DFT results

| crystal | symmetry | functional | remark | E_f [eV per atom] |
|---|---|---|---|---|
| Ti2CoAs | P21/m | r²SCAN | - | -0.67 |
| C9H14N4O4 | P21, #4 | r2SCAN+rVV10 | - | -0.32 |
| C9H10CoO9 | P-1, #2 | r2SCAN+U+rVV10 | - | -0.78 |
| NbSi4C5 | Imm2, #44 | PET-OMAD-S (machine-learned potential) | - | -0.05 |
| K2CdGeS4 | I-42m | PET-OMat-S (machine-learned potential) | - | -0.85 |
| Ag2La2ON3 | Pm, #6 | GGA-PBEsol | - | -0.60 |
| HgCdSeTe | P-4m2, #115 | PET-OMat-S (machine-learned potential) | - | -0.35 |
| MgCu2GeSe4 | I-42m | GGA-PBEsol | - | -0.46 |
| Ba2BiI | R-3m, #166 | vdW-DF-cx | doubtful: it includes the strain energy of another functional's geometry | -1.61 |
| ZrReSi | Pnma, #62 | r²SCAN | - | -0.70 |
| Sc2S2Se | R-3m | HSE06+D3(BJ) | doubtful: it includes the strain energy of another functional's geometry | -2.12 |
| CaAg2ZrF8 | Pmmm, #47 | r²SCAN | - | -3.10 |